Simulation summary

Li2SbAsO6 (R3) by r²SCAN => cell volume (hexagonal axes, Z = 3) 310.5 Å³, volume per atom 10.35 Å³
Zr3V9Ge10 (Cm) by GGA-PBE => volume of the unit cell (44 atoms) 672.3 Å³, volume per atom 15.28 Å³
RuMoN2 (R-3m) by DFT-LDA => cell volume V (hexagonal axes) 114.7 Å³, number of formula units Z 3
MgZr2Sn (I4/mmm) by r2SCAN+SOC => volume of the conventional unit cell 173.3 Å³, number of formula units Z 2
Cu4Ti3Ge2 (P-62m) by GGA-PBEsol => unit cell volume (Z = 1) 123.8 Å³
NiNaAs3O9 (P-6c2) by PBE+U => unit-cell volume 418.0 Å³, number of atoms in the cell 28
SnCdLa2O6 (R3) by r²SCAN => unit cell volume (hexagonal axes, Z = 3) 432.6 Å³
Al31ZnAs31Po (R3m) by r2SCANh => volume of the conventional unit cell (hexagonal axes) 4416 Å³, number of atoms in the cell 192
ZrScAg3Te5 (C2/m) by r2SCAN+rVV10 => unit cell volume 1140 Å³, number of atoms in the cell 40
PdLuSi (Fdd2) by r²SCAN => unit cell volume 461.5 Å³, number of formula units Z 8, volume per atom 19.23 Å³
cubic hafnium oxide (Fm-3m) by GGA-PBE => cell volume V (12 atoms) 132.1 Å³
FeNi3 (Fm-3m) by MEAM (force field) => unit-cell volume (Z = 4) 180.4 Å³